TaNb3S8 [Cmmm] by PBEsol → cell volume 474.2 Å³, number of formula units Z 2, volume per atom 19.76 Å³
yttrium scandium nitride YScN2 [P4/mmm] by r2SCAN+rVV10 → volume of the unit cell 52.37 Å³, number of formula units Z 1
Nb-Mo-Al compound Nb2MoAl12 [Cm] by PBEsol → cell volume 494.1 Å³, number of atoms in the cell 30
cesium manganese hydride CsMnH3 [Pm-3m] by PBEsol → unit cell volume (Z = 1) 69.49 Å³, volume per atom 13.90 Å³
Mo-Pd-Cu compound Mo2PdCu [Pmma] by r²SCAN → unit cell volume 232.0 Å³, number of atoms in the cell 16, volume per atom 14.50 Å³
lithium selenide LiSe [P-1] by r²SCAN → volume of the conventional unit cell 84.22 Å³, number of atoms in the cell 4, volume per atom 21.05 Å³
Sn2GeSi [P3m1] by PBEsol → cell volume V 112.4 Å³, number of formula units Z 1, volume per atom 28.10 Å³
Sr-Cu compound Sr2Cu [I4/mmm] by SevenNet-l3i5 (machine-learned potential) → unit cell volume (6 atoms) 212.4 Å³
Co-Cu-Al compound CoCuAl [P3m1] by PBE → unit cell volume (3 atoms) 37.44 Å³
orthorhombic LaFeO3 by revPBE → unit cell volume (20 atoms) 253.2 Å³
Pb [Fm-3m] by EAM (force field) → volume of the unit cell (4 atoms) 121.2 Å³, volume per atom 30.31 Å³
lead scandium bismuth oxide Pb2ScBiO6 [Fm-3m] by TPSS → unit cell volume 576.0 Å³, number of formula units Z 4
La3AsO6 [Cmc21] by r²SCAN → unit cell volume 679.2 Å³, number of formula units Z 4, volume per atom 16.98 Å³
CaLaSn4 [F-43m] by mBEEF → unit-cell volume 680.2 Å³, number of atoms in the cell 24, volume per atom 28.34 Å³
indium bromide InBr [Cmcm] by PET-OMat (a learned potential that was trained on PBE), at its own relaxed structure and not DFT's → volume of the unit cell (8 atoms) 273.1 Å³
Au2PSe [R-3m] by PBEsol → unit-cell volume (hexagonal axes) 218.1 Å³, number of atoms in the cell 12
TiNbAl4 [Amm2] by LDA → unit cell volume (Z = 2) 183.7 Å³, volume per atom 15.31 Å³
Zr-Pd-Zn compound Zr3PdZn2 [P4/mmm] by vdW-DF2 → volume of the conventional unit cell (6 atoms) 119.4 Å³, volume per atom 19.89 Å³
yttrium aluminum selenide Y3AlSe2 [C2/m] by PET-MAD-S 1.6 (machine-learned potential) → conventional cell volume (Z = 2) 308.3 Å³
LiAgH3 [R3c] by MACE-MPA-0 (machine-learned potential) → unit cell volume (hexagonal axes, 30 atoms) 289.0 Å³
tantalum hafnium carbide TaHfC2 [P4/mmm] by LDA → volume of the unit cell (4 atoms) 45.20 Å³
MoB2O6 [C2] by r2SCAN+U → unit-cell volume 194.0 Å³, number of formula units Z 2
thallium barium vanadium oxide TlBaVO4 [Pnma] by r2SCAN+rVV10 → unit cell volume (Z = 4) 477.4 Å³
Pt2CuGa [Fm-3m] by BEEF-vdW → unit cell volume (16 atoms) 233.7 Å³